Calculated properties

crystal & space group & system & theory & r²SCAN adhesion energy per unit area on magnesium (0001) [J/m2] & wetting ratio W$_{ad}$/2γ with Mg(0001) (r²SCAN) \\
\hline
KC9 & P-62m & partner: Mg(0001) & r2SCAN & 0.38 & 0.31 \\